{"formula": "amorphous (SiO₂)₀.₄₃₂(La₂O₃)₀.₁₈₉(Al₂O₃)₀.₁₆₂(MgO)₀.₂₁₆", "xc": "HSE06", "remark": "a learned potential made the glass", "calculated electronic band gap taking tail states into account [eV]": 5.587}
{"formula": "amorphous (SiO₂)₀.₈₉₅(Ta₂O₅)₀.₁₀₅", "xc": "HSE06", "remark": "a learned potential made the glass", "calculated electronic band gap taking tail states into account [eV]": 5.107}
{"formula": "amorphous (Y₂O₃)₀.₂₉(SiO₂)₀.₄₇₇(MgO)₀.₂₃₂", "xc": "HSE06", "remark": "a learned potential made the glass", "calculated electronic band gap taking tail states into account [eV]": 5.548}